{"compound": "Ga3AlP3As", "space_group": "Pmm2", "method": "PET-OMat-S+D3(BJ) (machine-learned potential)", "unit cell volume [Å³]": 333.0, "number of formula units Z": 2}
{"compound": "Sc5Ni2PtIn2", "space_group": "P4/mbm", "method": "r2SCAN", "volume of the conventional unit cell (20 atoms) [Å³]": 384.8}